With DFT (r2SCAN), we obtain for zinc-blende ZnSe a unit cell volume (Z = 4) of 181.8 Å³ and a volume per atom of 22.72 Å³. Calculations on Sr4Ir2CoPt [Pm, #6] with DFT (PBEsol) yield a cell volume (Z = 1) of 249.5 Å³. With DFT (r2SCAN), we obtain for ScF3 [R-3c, #167] a unit cell volume (hexagonal axes, Z = 6) of 382.3 Å³. With DFT (r2SCAN), we obtain for Ti8NiHg3 [P4/mmm] a conventional cell volume of 206.4 Å³ and a number of atoms in the cell of 12. With OFR2, we obtain for TiCoAgCu [P4mm, #99] a conventional cell volume of 54.18 Å³ and a number of atoms in the cell of 4. With PET-OMat-S (machine-learned potential), we obtain for EuCuO2 [R-3m, #166] a cell volume V (hexagonal axes, 12 atoms) of 203.4 Å³ and a volume per atom of 16.95 Å³. With hybrid DFT (HSE06), we obtain for ZrTaN3 [Pnma, #62] a conventional cell volume (20 atoms) of 212.2 Å³ and a volume per atom of 10.61 Å³. Calculations on TaVCN [P-3m1] with DFT (r2SCAN) yield a conventional cell volume (8 atoms) of 81.24 Å³. Calculations on Zr3Ni4Bi2Sb2 [I-42m, #121] with DFT (r2SCAN) yield a cell volume V of 457.2 Å³, a number of atoms in the cell of 22 and a volume per atom of 20.78 Å³. Calculations on Pt2AgCu4Al3 [Cm, #8] with DFT (PBE) yield a cell volume of 301.2 Å³, a number of formula units Z of 2 and a volume per atom of 15.06 Å³. Calculations on InSc3O6 [Cm, #8] with DFT (PBE) yield a cell volume V of 254.0 Å³ and a number of atoms in the cell of 20. With DFT (r2SCAN), we obtain for chalcopyrite AgAlS2 [I-42d, #122] a unit cell volume of 339.7 Å³, a number of atoms in the cell of 16 and a volume per atom of 21.23 Å³. Calculations on CuMg2GaS4 [I-42m, #121] with SevenNet-0 (machine-learned potential) yield a unit-cell volume of 336.6 Å³ and a number of atoms in the cell of 16. Calculations on K12Pr10Se3S20 [P2, #3] with r2SCAN+rVV10 yield a unit cell volume (45 atoms) of 1267 Å³. With DFT (r2SCAN), we obtain for TaWGe2Si2 [C2/m] a conventional cell volume of 176.9 Å³, a number of formula units Z of 2 and a volume per atom of 14.74 Å³. With r2SCAN+U, we obtain for AlCrO4 [Cmmm, #65] a unit cell volume of 109.0 Å³, a number of atoms in the cell of 12 and a volume per atom of 9.080 Å³. Calculations on Ga9As7S2Cl2 [Pmn21, #31] with vdW-DF3-opt2 yield a cell volume (Z = 2) of 958.4 Å³ and a volume per atom of 23.96 Å³. Calculations on RuGe53 [F-43m, #216] with r2SCANh yield a volume of the conventional unit cell (216 atoms) of 4873 Å³. With DFT (PBEsol), we obtain for ZrW2TiC4 [C2/m, #12] a cell volume V of 171.3 Å³ and a number of atoms in the cell of 16. Calculations on PbHgSe2 [P4/mmm, #123] with MS-B86bl yield a conventional cell volume of 106.6 Å³, a number of formula units Z of 1 and a volume per atom of 26.65 Å³. Calculations on MgHf3Ir2NiIn2 [Amm2] with SevenNet-0 (machine-learned potential) (remark: doubtful: it relaxed to a cell whose proportions differ from the given one's by over 8%) yield a volume of the unit cell (Z = 2) of 331.5 Å³. Calculations on La4Co [I41/amd, #141] with r2SCAN+rVV10 yield a unit-cell volume of 644.0 Å³, a number of formula units Z of 4 and a volume per atom of 32.20 Å³. With r2SCAN+rVV10, we obtain for AgTe3 [Im-3m] a volume of the unit cell (8 atoms) of 224.2 Å³. Calculations on Cs2TlScCl6 [Fm-3m, #225] with DFT (r2SCAN) yield a cell volume V of 1354 Å³ and a number of atoms in the cell of 40. Calculations on Y2O3 [R-3c, #167] with DFT (PBE) yield a unit cell volume (hexagonal axes, 30 atoms) of 444.2 Å³. With LAK, we obtain for full-Heusler Co2MnSi a unit cell volume (Z = 4) of 180.8 Å³ and a volume per atom of 11.30 Å³. Calculations on TiGeO4 [I-4m2, #119] with DFT (PBEsol) yield a unit cell volume (Z = 2) of 132.7 Å³ and a volume per atom of 11.06 Å³. With DFT (r2SCAN), we obtain for BN [F-43m] a unit-cell volume of 47.00 Å³ and a number of atoms in the cell of 8. With DFT (r2SCAN), we obtain for Be3SiAs2Se2 [P-4m2, #115] a unit-cell volume of 144.7 Å³ and a number of formula units Z of 1. With DFT (r2SCAN), we obtain for PdAgO2 [C2/m] a cell volume V (16 atoms) of 218.0 Å³. With SCAN+rVV10, we obtain for Bi4S4Br2ICl [Fmm2, #42] a conventional cell volume of 1504 Å³ and a number of formula units Z of 4. Calculations on WPt3 [P4/mmm, #123] with DFT (r2SCAN) yield a unit cell volume of 61.21 Å³ and a number of atoms in the cell of 4.